Simulation summary

crystal & space group & theory & refractive index in the long-wavelength limit & high-frequency dielectric constant & refractive index n (λ = 589 nm) & optical birefringence (λ → ∞) & 589 nm birefringence & Abbe number (ν$_{d}$) \\
\hline
KNaUF$_{6}$ & P$\bar{3}$, No. 147 & r2SCAN+U shifted to the HSE06 gap & 1.52 & 2.30 & 1.53 & 0.018 & 0.019 & 72 \\